DFT results

According to r2SCAN meta-GGA, trigonal Cr₃Mo₈N₁₂ (space group P3̄1m, No. 162) has a formation energy from the elements of -0.5 eV atom⁻¹.
At the DFT (PBE) level, orthorhombic ScSI (space group Pmmn, No. 59) shows a formation energy from the elements of -1.7 eV atom⁻¹.